First-principles data

* hexagonal Ba4In5 (P63/mmc, No. 194): r²SCAN average volume per atom 36.8 A^3/atom
* triclinic InRhVO6 (P-1, No. 2): r²SCAN average volume per atom 12.1 A^3/atom
* monoclinic TaMoRhCu5 (Cm, No. 8), SL with (m, n) = (2, 2): PBEsol average volume per atom 13.0 A^3/atom
* monoclinic Li2Co3MnO8 (C2/m, No. 12): r²SCAN+U average volume per atom 9.2 A^3/atom
* orthorhombic CaSn4 (Cmcm, No. 63): r²SCAN average volume per atom 27.5 A^3/atom
* tetragonal GeB2Te (I-42d, No. 122): r²SCAN average volume per atom 16.1 A^3/atom
* BaLa2Cu2ZnSb4 (I-42d): r²SCAN+rVV10 average volume per atom 25.3 A^3/atom
* tetragonal Sr2MgNi3As4 (P-4m2, No. 115): r²SCAN average volume per atom 18.4 A^3/atom
* orthorhombic CsAuZnTe2 (Cmme, No. 67): PBEsol average volume per atom 33.3 A^3/atom
* Ca3Al2In4 (C2/m): PBEsol average volume per atom 24.5 A^3/atom
* orthorhombic AgCrSnSe2S2 (Imm2, No. 44): r²SCAN average volume per atom 22.2 A^3/atom
* triclinic Hg2SnGeSb3P (P1, No. 1), at p = 4 GPa: PBEsol average volume per atom 27.1 A^3/atom
* orthorhombic Sc3Ni3Zn8 (Immm, No. 71): r²SCAN average volume per atom 15.1 A^3/atom
* LiIn7V7O28(ClO4) (P1): r²SCANh average volume per atom 13.3 A^3/atom
* hexagonal Zn7Al (P-6m2, No. 187): r²SCAN average volume per atom 14.8 A^3/atom
* trigonal Mg2NiP2 (P-3m1, No. 164): r²SCAN+rVV10 average volume per atom 16.7 A^3/atom
* tetragonal NaLiS (P42/mmc, No. 131): PET-MAD-S 1.6 (machine-learned potential) average volume per atom 19.6 A^3/atom
* cubic LaAcAl2O6 (Fm-3m, No. 225): HSE06 average volume per atom 11.1 A^3/atom
* trigonal Nb2W (P-3m1, No. 164): HSE06 average volume per atom 17.0 A^3/atom
* cubic NbIrSn (F-43m, No. 216), (001) biaxial strain, ε = -0.8%: r²SCAN average volume per atom 19.7 A^3/atom
* Sr8Ir4CoCu3 (R3m): r²SCAN (remark: doubtful) average volume per atom 31.3 A^3/atom
* orthorhombic HgCr2Se3S (Imm2, No. 44): r²SCAN average volume per atom 21.8 A^3/atom
* tetragonal BSi2Sb (I-42d, No. 122): PET-OMAD-S (machine-learned potential) average volume per atom 18.2 A^3/atom
* hexagonal RbPbBi (P63mc, No. 186), (11-20) biaxial strain, ε = +2%: HSE06 average volume per atom 44.2 A^3/atom
* trigonal RbLiZrF6 (P312, No. 149): PET-MAD-S 1.6 (machine-learned potential) average volume per atom 17.1 A^3/atom
* trigonal Hg3ZnS2Te2 (P3m1, No. 156): OFR2 average volume per atom 28.4 A^3/atom
* orthorhombic Fe8OsBe6Si9 (Cmmm, No. 65): r²SCAN average volume per atom 9.9 A^3/atom
* CdZrO3 (Pnma): PBEsol average volume per atom 12.5 A^3/atom
* orthorhombic Co2Cu3Pd3 (Pmmm, No. 47), SL with (m, n) = (1, 1): MACE-MPA-0 (machine-learned potential) average volume per atom 13.2 A^3/atom
* cubic CrMo3 (Fm-3m, No. 225), at p = 5 GPa: PBEsol average volume per atom 14.1 A^3/atom
* monoclinic LiPbPuO5 (C2/c, No. 15): r²SCAN+U average volume per atom 15.2 A^3/atom
* monoclinic VNi5 (C2/m, No. 12), +1% axial strain in the [001] direction: r²SCAN average volume per atom 10.7 A^3/atom